Computed values

## cubic ScRh₃ (Pm3̄m)
HSEsol results
conventional cell volume: 57.00 Å³
number of atoms in the cell: 4

## tetragonal InGe (P4/mmm)
DFT (r2SCAN) results
conventional cell volume (Z = 1): 44.81 Å³

## Mg3GeO4 (Cm)
DFT (LDA) results
conventional cell volume (Z = 2): 168.0 Å³

## monoclinic Ge₂BiSbTe₅ (Cm)
DFT-PBEsol results
conventional cell volume: 551.5 Å³
number of formula units Z: 2

## tetragonal Sr₂PdAgN (P4/mmm)
DFT (r2SCAN) results
conventional cell volume (Z = 1): 112.4 Å³
volume per atom: 22.49 Å³

## GeSc2Se2Te2 (Imm2)
DFT-PBEsol results
conventional cell volume: 356.0 Å³
number of atoms in the cell: 14

## α-PbSnF₄
DFT (r2SCAN) results
conventional cell volume (12 atoms): 195.0 Å³
volume per atom: 16.25 Å³

## monoclinic BeMgCd₂Te₃Se (Cm)
DFT (r2SCAN) results
conventional cell volume: 474.4 Å³
number of formula units Z: 2

## monoclinic ZnSb₂ (P2₁/c)
DFT (r2SCAN) results
conventional cell volume (24 atoms): 744.2 Å³

## cubic MgRuIrSn (F4̄3m)
PET-OMat-S (machine-learned potential) results
conventional cell volume (16 atoms): 254.8 Å³
volume per atom: 15.93 Å³

## NdFeCo4Si3 (Cmcm)
DFT-PBE results
conventional cell volume: 504.7 Å³
number of formula units Z: 4
volume per atom: 14.02 Å³

## orthorhombic K₄SiGeP₄ (I222)
DFT (LDA) results
conventional cell volume: 520.9 Å³
number of formula units Z: 2

## rutile FeF2 (P42/mnm)
vdW-DF3-opt2 results
conventional cell volume (Z = 2): 72.36 Å³

## trigonal CuAuAgIn₂ (P3m1)
DFT (r2SCAN) results
conventional cell volume (5 atoms): 97.47 Å³

## tetragonal TiPtNiHg (I4̄m2)
BEEF-vdW results
conventional cell volume: 126.8 Å³
number of formula units Z: 2

## tetragonal Be₂GeSiP₄ (I4̄)
hybrid DFT (HSE06) results
conventional cell volume (16 atoms): 271.5 Å³
volume per atom: 16.97 Å³